Computed values

[the Bethe-Salpeter equation for an X-ray absorption spectrum (on r2SCAN's bands)] rhombohedral (H3O)NO3 (space group #146): Bethe–Salpeter N 1s photoabsorption cross section at the lowest-energy peak = 7.348 Mb